Calculated properties

r²SCAN+rVV10 gives a neutral C vacancy (V_C) in C34H18O20Sr5 [P-1] (2i site at (0.26, 0.48, 0.58), C-rich conditions) a change in total magnetic moment of 0.0 μ_B.
r2SCAN gives a neutral Sn vacancy in Cd2SnGeP4 [I-4] (Sn-rich) (remark: ends as P on Sn's site beside a vacancy of P) a change in total magnetic moment of 0.0 μ_B.